Na2UF6 (Immm): theory against experiment

Density
- expt.: 5.06 g/cm³ (γ, orthorhombic, X-ray diffraction)
- calculated, r2SCAN+U: 5.3 g/cm³
- calculated, r2SCAN meta-GGA: 5.31 g/cm³
- calculated, GGA-PBEsol: 5.264 g/cm³